DFT results

α-rhombohedral elemental boron / DFT-r2SCAN / cell volume (hexagonal axes, 36 atoms): 260.2 Å³
zirconium orthogermanate (ZrGeO4) (space group I-4m2) / DFT-PBEsol / cell volume (Z = 2): 149.3 Å³ / volume per atom: 12.44 Å³
delta-hafnium(III) nitride / DFT-r2SCAN / cell volume (Z = 4): 91.81 Å³
CaRhP (space group P213) / SevenNet-0 (machine-learned potential) / cell volume: 240.0 Å³ / number of formula units Z: 4